Simulation summary

r2SCAN, harmonic, at constant volume gives Ba3ScHfZrO8F (P4mm) a harmonic heat capacity CV at 298 K (r2SCAN) of 314 J/(mol K). r2SCAN, harmonic, at constant volume predicts that cubic perovskite SrGeO3 has a harmonic heat capacity CV at 298 K (r2SCAN) of 99.0 J/(mol K).